Calculated properties

Task: estimate the r²SCAN result for CrNi6Pt2 [C2/m, monoclinic].
Answer: shortest Ni–Ni bond length 2.45 angstrom, NN Ni–Pt separation 2.55 angstrom and NN Cr–Pt separation 2.56 angstrom

Task: estimate the r²SCAN result for AgIn3 [Pm-3m, cubic].
Answer: NN Ag–In separation 2.88 angstrom and shortest In–In bond length 3.01 angstrom

Task: estimate the r²SCAN result for MgZrNi10 [Pmmm, orthorhombic].
Answer: shortest Ni–Ni bond length 2.33 angstrom, NN Mg–Ni separation 2.69 angstrom and NN Zr–Ni separation 2.71 angstrom

Task: estimate the r²SCAN result for ThMgAsN [R-3m, rhombohedral].
Answer: NN Th–N separation 2.32 angstrom and NN Mg–As separation 2.55 angstrom

Q: What does r2SCAN+rVV10 give for Hg7P4Br6 [P21/c, monoclinic]?
A: The shortest P–P bond length is 2.18 angstrom, the NN Hg–P separation is 2.42 angstrom and the NN Hg–Br separation is 2.57 angstrom.

Task: estimate the r²SCAN result for Sc6SeS3 [P21/m, monoclinic].
Answer: NN Sc–S separation 2.49 angstrom and NN Sc–Se separation 2.73 angstrom

Q: What does r2SCAN+U give for LiCoPO4 [C2/c, monoclinic]?
A: The NN P–O separation is 1.52 angstrom, the NN Li–O separation is 1.95 angstrom and the NN Co–O separation is 2.04 angstrom.

Task: estimate the r²SCAN result for V5Zn2C3 [R-3m].
Answer: NN V–C separation 1.97 angstrom and NN V–Zn separation 2.73 angstrom

Task: estimate the r²SCAN result for RbTmP4O12 [P21/c, monoclinic].
Answer: NN P–O separation 1.48 angstrom, NN Tm–O separation 2.25 angstrom and NN Rb–O separation 2.91 angstrom

Q: What does r2SCAN+rVV10 give for Cd2GeSe4 [I-4]?
A: The NN Ge–Se separation is 2.37 angstrom and the NN Cd–Se separation is 2.65 angstrom.

Task: estimate the r²SCAN result for Be3WN4 [Pmn21, orthorhombic].
Answer: NN Be–N separation 1.74 angstrom and NN W–N separation 1.86 angstrom

Task: estimate the r²SCAN result for LaZrNi2P2 [P-3m1, trigonal].
Answer: NN Ni–P separation 2.22 angstrom, NN Zr–Ni separation 2.80 angstrom and NN La–P separation 3.10 angstrom

Task: estimate the r²SCAN result for Sc6Au2ON [Fm-3m, cubic].
Answer: NN Sc–N separation 2.17 angstrom, NN Sc–O separation 2.20 angstrom and NN Sc–Au separation 3.09 angstrom

Task: estimate the r²SCAN result for SrMg2Au4Zn [R-3m].
Answer: NN Au–Zn separation 2.65 angstrom, NN Mg–Au separation 2.73 angstrom and NN Sr–Au separation 3.28 angstrom

Q: What does r2SCAN+U give for Tl3NpCl6 [P21/c, monoclinic]?
A: The NN Np–Cl separation is 2.75 angstrom and the NN Tl–Cl separation is 3.15 angstrom.

Task: estimate the r²SCAN result for TlPuO3(SeO3) [P1, triclinic].
Answer: NN Se–O separation 1.71 angstrom, NN Pu–O separation 1.78 angstrom and NN Tl–O separation 2.59 angstrom

Task: estimate the r²SCAN result for Ba2Ag4Zn3In [P-4m2, tetragonal].
Answer: NN Ag–Zn separation 2.66 angstrom, NN Ag–In separation 2.79 angstrom and NN Ba–Ag separation 3.50 angstrom

Task: estimate the r²SCAN result for TiAs [P63/mmc].
Answer: NN Ti–As separation 2.53 angstrom

Task: estimate the r²SCAN result for BaAuO2 [C2/m, monoclinic].
Answer: NN Au–O separation 2.02 angstrom and NN Ba–O separation 2.71 angstrom

Task: estimate the r2SCAN+U result for Mg30CrSnO32 [P4/mmm, tetragonal].
Answer: NN Cr–O separation 1.96 angstrom, NN Mg–O separation 1.96 angstrom and NN Sn–O separation 2.28 angstrom

Q: What does r2SCAN+rVV10 give for C9H12ClCuN5O6 [P-1]?
A: The NN O–H separation is 0.97 angstrom, the NN C–H separation is 1.08 angstrom, the NN O–N separation is 1.24 angstrom, the NN C–N separation is 1.28 angstrom, the shortest C–C bond length is 1.38 angstrom and the NN C–Cl separation is 1.74 angstrom.

Task: estimate the r²SCAN result for lacunar spinel GeV4S8.
Answer: NN Ge–S separation 2.27 angstrom and NN V–S separation 2.30 angstrom

Task: estimate the r²SCAN result for anatase TiO2 [I41/amd].
Answer: NN Ti–O separation 1.93 angstrom

Task: estimate the r²SCAN result for NiRh14Al [P4/mmm, tetragonal].
Answer: NN Ni–Rh separation 2.67 angstrom, shortest Rh–Rh bond length 2.67 angstrom and NN Rh–Al separation 2.68 angstrom